Simulation summary

1. La₂Au₃Sb (space group #25): r2SCAN unit cell volume 154.7 Å³, number of formula units Z 1